Calculated properties

[PET-OMAD-S (machine-learned potential)] ZnV2Ga4 (space group I4/mmm, tetragonal): volume of the conventional unit cell = 211.9 Å³, number of formula units Z = 2, volume per atom = 15.13 Å³
[MACE-MPA-0 (machine-learned potential)] Pd6In (space group R-3, rhombohedral): volume of the conventional unit cell (hexagonal axes) = 341.1 Å³, number of formula units Z = 3
[MACE-MPA-0 (machine-learned potential)] Ni2AuZn3 (space group P4/mmm, tetragonal) (remark: doubtful: it relaxed to a cell whose proportions differ from the given one's by over 8%): volume of the conventional unit cell (6 atoms) = 80.87 Å³
[GGA-PBEsol] LuSF (space group Cmcm, orthorhombic): volume of the conventional unit cell (Z = 4) = 187.6 Å³
[r²SCAN] TiW7 (space group P4/mmm, tetragonal): volume of the conventional unit cell (8 atoms) = 126.6 Å³
[r²SCAN] MgPdC (space group P4_2/mmc, tetragonal): volume of the conventional unit cell (6 atoms) = 85.08 Å³
[r2SCAN+U] NiCr2GeO6 (space group R3): volume of the conventional unit cell (hexagonal axes, Z = 3) = 288.6 Å³, volume per atom = 9.620 Å³
[GGA-PBEsol] Nb8Ta3W (space group C2/m, monoclinic): volume of the conventional unit cell (Z = 2) = 416.5 Å³
[r²SCAN] K4ICl3 (space group Pm-3m, cubic): volume of the conventional unit cell = 281.6 Å³, number of formula units Z = 1
[GGA-PBEsol] InGa2Sn (space group P4/nmm): volume of the conventional unit cell (8 atoms) = 178.6 Å³
[r²SCAN] GdHf16Ta(CN2)9N18 (space group P3m1, trigonal): volume of the conventional unit cell = 778.7 Å³, number of formula units Z = 1
[r²SCAN] BaCa7Pb16 (space group Pm, monoclinic): volume of the conventional unit cell = 764.6 Å³, number of formula units Z = 1, volume per atom = 31.86 Å³